[HSE] Pr2GeP (space group P21/c) (remark: 4f moments left out): net moment m per formula unit = 0.00 Bohr magnetons
[GGA-PBE] trigonal ZrVS₂Se₂ (space group P-3m1) (remark: another spin order may be lower): net magnetic moment = 1.10 μB per formula unit
[r²SCAN+U] orthorhombic TiGeO₄ (space group Cmmm): net moment = 0.00 μB/formula unit
[r²SCAN] orthorhombic TlPtCa₃ (space group Pmc2₁): magnetic moment per formula unit = 0.00 μB
[r²SCAN] monoclinic Zn₁₃Sb₈As₂ (space group C2): total magnetic moment per formula unit = 0.00 μB
[r²SCAN] KCrOF3 (space group Pbam): net magnetic moment = 0.00 μB/formula unit
[r²SCAN+rVV10] monoclinic Hg₂AsP₃ (space group Pc): total spin moment = 0.00 μB per formula unit
[r²SCAN] tetragonal Cd₂CaGe₂ (space group I4/mmm): total spin moment = 0.00 μB/formula unit
[GGA-PBE] Cu3Au-type MnPt₃: magnetic moment = 4.23 μB/formula unit
[r²SCAN] tetragonal CoTi₂ (space group I4/mmm): magnetic moment per formula unit = 0.56 μB
[HSE] orthorhombic ScBiO₃ (space group Pna2₁): total magnetic moment per formula unit = 0.00 μB
[GGA-PBEsol] tetragonal CoFeGdGe₂ (space group I-4m2) (remark: another spin order may be lower): net magnetic moment = 7.05 μB/formula unit
[r²SCAN+U] Na3MnF6 (space group P21/c) (remark: the magnetic order is undecided): net magnetic moment = 4.0 μB per formula unit
[r²SCAN] orthorhombic La₄SiTe₃ (space group Cmmm): total spin moment = 0.00 μB/formula unit
[GGA-PBEsol] Co3Si2 (space group R-3m) (remark: another spin order may be lower): net magnetic moment = 0.63 μB/formula unit
[r²SCAN] MgIr3B4 (space group Cmcm): total magnetic moment per formula unit = 0.00 μB
[GGA-PBEsol] tetragonal V₅Ba₂As₅ (space group I4/m): magnetic moment = 0.00 μB per formula unit
[r²SCAN+U] alpha-V₂Cu₃O₈ (space group P-1): magnetic moment per formula unit = 0.00 μB
[optB88-vdW] triclinic V₂TaNbSe₈ (space group P-1) (remark: another spin order may be lower): magnetic moment per formula unit = 3.83 μB
[r²SCAN] orthorhombic Pt₂RhBa₆ (space group Pnnm): magnetic moment = 0.00 μB/formula unit
[r²SCANh] monoclinic Li₂GeS₃ (space group Cc): magnetic moment = 0.00 μB per formula unit
[r²SCAN] monoclinic FeCo₂ (space group C2/c) (remark: another spin order may be lower): magnetic moment per formula unit = 6.13 μB
[r²SCAN] rhombohedral RuRbF₆ (space group R-3): total spin moment = 0.00 μB per formula unit
[r²SCAN+D4] triclinic Nd₂(C₂H₁₀N₂)(SO₄)₄ (space group P-1) (remark: 4f moments left out): total magnetic moment = 0.00 μB/formula unit
[r²SCAN] hexagonal MgSmBa₂N₃ (space group P-6m2) (remark: 4f moments left out): total spin moment = 0.00 μB per formula unit
[r²SCAN] elpasolite GdNaCs₂Br₆ (remark: the magnetic order is undecided): magnetic moment = 7.0 μB per formula unit
[LDA (VWN)] Mn6InGaC2 (space group Fm-3m) (remark: another spin order may be lower): magnetic moment per formula unit = 12.36 μB
[r²SCAN] orthorhombic V₂O₅ (space group Pmc2₁): total magnetic moment = 0.00 μB per formula unit
[LDA] monoclinic GaFe₅ (space group C2/m): magnetic moment = 11.22 μB per formula unit
[r²SCAN] Ba8IrV15O40(SeO3)8 (space group Pm) (remark: the magnetic order is undecided): total magnetic moment per formula unit = 2.00 μB
[r²SCAN] L12 Mn₃Ge: total spin moment per formula unit = 0.00 μB
[r²SCAN] monoclinic TiO (remark: the magnetic order is undecided): M_tot = 0.00 μB per formula unit